Q: What does r2SCAN give for rhombohedral InAuPd2Sc4 in R-3m?
A: The unit cell volume (hexagonal axes) is 465.4 Å³ and the number of formula units Z is 3.